Calculated properties

Compound  Space group  Case  Theory  Remark  Result
Ir2B  R-3m  no spin  r2SCAN meta-GGA  -  ρ_calc 18.19 g cm⁻³; cohesive energy (E_coh) 6.98 eV per atom; total DOS at the Fermi energy 0.412 per eV per atom
NiAs-type SnIr  No. 194  -  PBEsol + spin-orbit coupling  -  superconducting transition temperature for μ* = 0.10 0.29 K; superconducting transition temperature for μ* = 0.16 0.00 K
a-As49Se51 (at.%)  -  -  r²SCAN+rVV10  a learned potential made the glass; this method failed its lab check; its conductivities tend to be low  diffuson thermal conductivity (Allen-Feldman) at room temperature 0.153 W/m-K; heat diffusivity at room temperature 0.111 mm²/s
PdSb2O6  P42/mnm  121Sb Mössbauer spectrum  r2SCAN meta-GGA  -  isomeric shift of Sb referred to InSb 7.75 mm/s; quadrupolar coupling constant at the Sb nucleus 1.62 mm/s; Sb-site Vzz -3.70 ×10²¹ V/m²; asymmetry parameter of the electric field gradient at Sb 0.04
Ge2TeSe  No. 160  antisite Se on the Ge sublattice, Wyckoff 3a (0, 0, 0.17), at the chemical potential limit that most favors the defect  r²SCAN+rVV10 with HSE06 band edges  further charges may be stable  defect formation enthalpy with the Fermi energy at midgap 0.39 eV
ZnPSe3  R-3  -  vdW-DF2  -  average electron effective mass 0.14 m₀
C3H9Cl3GaOP  No. 9  -  r²SCAN+rVV10  -  average Bader volume of Ga 10.3 Å3; average Bader volume of H 6.5 Å3; average Bader volume of C 13.3 Å3; average Bader volume of P 4.9 Å3; average Bader volume of O 17.7 Å3; average Bader volume of Cl 34.3 Å3
PtIr3La2P4  No. 115  -  r2SCAN meta-GGA  -  Pt 5d orbital occupancy per atom 8.8; occupied Pt 5d band center relative to the Fermi level -4.13 eV; P 3p orbital occupancy per atom 3.5; occupied P 3p band center relative to the Fermi level -4.93 eV
Al2GaFe5  No. 139  neutral vacant Ga site, 32-atom supercell  GGA-PBEsol  -  mean outward relaxation of the nearest neighbours around the defect -0.137 Å; largest atomic shift in the host crystal 0.137 Å
Ru4VZr3  No. 123  -  r2SCAN meta-GGA  -  mean-field critical temperature 176 K; bandwidth of the spin-wave dispersion 98 meV; maximum spin wave speed c_max 43 km/s
Hf2Co2SnTe  P-4m2  -  r²SCAN+rVV10  -  shear elastic modulus 90 GPa; E 225 GPa
Ga2BaGe2  No. 164  -  r2SCAN meta-GGA  -  average Bader volume of Ba 27.9 Å3; average Bader volume of Ga 20.0 Å3; average Bader volume of Ge 28.2 Å3
Sc6GaTe5  C2/m  -  r²SCAN+rVV10  -  400–700 nm absorption cross section per volume of a sphere in water in the small-particle limit 15 μm²/μm³; 700–1350 nm absorption cross section per volume of a sphere in water in the small-particle limit 9.2 μm²/μm³
cubic yttrium oxide  -  Si–Si defect pair (Si_Y–Si_Y)  HSE06 hybrid DFT  the host may rearrange around Si_Y–Si_Y(0)  binding energy of the complex (neutral defects, positive means attraction) 1.67 eV
cupric oxide  No. 84  -  r2SCAN meta-GGA  -  spin polarisation of the current along its most favourable direction 0.00 %; maximum altermagnetic spin splitting 0.00 eV; mean altermagnetic band splitting 0.000 eV; energy gain of the most stable altermagnetic configuration over the lowest non-altermagnetic one -24.9 meV per magnetic atom
Y3Bi2S  P-3m1  (10-10) surface, 14.6 Å film  vdW-DF2  doubtful  electronic DOS in a window of about ±0.2 eV centered on the Fermi energy 0.469 states/eV per atom